Simulation summary

ordered AlP₀.₃₇₅As₀.₆₂₅ [Pm, no. 6] by DFT (LDA) => hole eff. mass (directional harmonic avg.) 0.279 m_0
HfSTe, 2D sheet, 2L, parallel, top-layer Te over bottom-layer S by DFT (LDA) (remark: doubtful) => work function φ 5.0 eV